Calculated properties

perovskite SrOsO3 in Pnma
functional: r2SCAN
magnetic moment per atom: 0.40 μB/atom